Crystal  Space group  System  Method  Remark  Electron-phonon resistivity at 300 K [μΩ cm]  experiment
Zr3MoW2Si3  Amm2  -  GGA-PBEsol  doubtful  124.7  -
Sc5Ge3S  P63/mcm  -  r²SCAN  -  110.0  -
ThCr2Si2-type BaRh2As2  -  -  GGA-PBEsol  -  35.1  -
trigonal Mo1 N1 Ti1  #157  -  GGA-PBEsol  -  43.1  -
Ta3W  P4/mmm  -  PBEsol with spin–orbit coupling  -  11.0  -
hexagonal Cu1 Mg3 Pt2 Y3  #189  -  PBEsol with spin–orbit coupling  -  44.0  -
rhombohedral C1 Mg1 Ta2  #160  -  r²SCAN  -  37.7  -
CaZrTiPt2  I-4m2  -  GGA-PBEsol  -  23.6  -
cubic Mo1 Nb1  #227  on the lattice of VMo  GGA-PBEsol  -  3.2  -
BaAgGa6  P4/mmm  -  r²SCAN  -  26.0  -
V6IrCo  Pm-3  -  r²SCAN  -  23.6  -
trigonal Ca1 In2 Si2  #164  -  GGA-PBEsol  -  35.3  -
hexagonal As1 Ni1 Pd1  #189  -  r²SCAN  -  39.0  -
MAX-phase Ti2CGe  -  +1.5% biaxial strain in the (10-10) plane, other dimensions held  r²SCAN  -  21.0  unstrained Ti2CGe (211 MAX phase, P63/mmc): resistivity = 30 μΩ cm (300 K)
ZrReSi  P-62m  -  r²SCAN  -  46.8  -
rhombohedral C3 Nb3 Ti1 W2  #146  -  GGA-PBEsol  -  24.2  -
cubic Ca3 In1 O1  #221  at 2 GPa  GGA-PBEsol  -  44.0  -
tetragonal Cu2 P1 Se4  #121  -  r²SCAN  -  110.0  -
ZrZnInAl  Pmmm  -  GGA-PBEsol  -  7.5  -
PdGa  P213  -  r²SCAN  -  15.0  -
monoclinic Al3 Au7 Ca2  #10  -  r²SCAN  -  31.6  -
tetragonal Al1 Cu2 Ni1  #123  -  GGA-PBEsol  -  6.8  -
orthorhombic Nb1 Pd2  #63  on the lattice of NbNi2  r²SCAN  -  19.3  -
orthorhombic Ca1 Sn1  #63  -  r²SCAN  -  39.0  -